DFT results

crystal, space group, theory, remark, net moment [μB/formula unit]
orthorhombic Ba4NiAgO8, No. 65, r2SCAN-L, another spin order may be lower, 0.69